formula  space group  system  method  median heat-carrier MFP [nm]  median vg of heat-carrying phonons [km/s]  median τph (heat carriers) [ps]
IrP3O9  P-1  at 600 K  r2SCAN meta-GGA  17  2.8  5.4
MgS  F-43m  at 600 K  r2SCAN meta-GGA  27  3.7  6.6